Computed values

Crystal	Symmetry	Method	Result
K4MgCdO4 (potassium magnesium cadmium oxide)	C2, monoclinic	r2SCAN meta-GGA	cell volume V 363.2 Å³; number of atoms in the cell 20; volume per atom 18.16 Å³
GaNb2Te4 (gallium niobium telluride)	C2/m, monoclinic	r²SCAN+rVV10	unit cell volume (14 atoms) 366.7 Å³
double perovskite Ba2ScTaO6	Fm-3m, cubic	MACE-MPA-0 (machine-learned potential)	volume of the unit cell 575.0 Å³; number of atoms in the cell 40
wolframite-type MgWO4	P2/c	r²SCAN+rVV10	unit cell volume (12 atoms) 129.8 Å³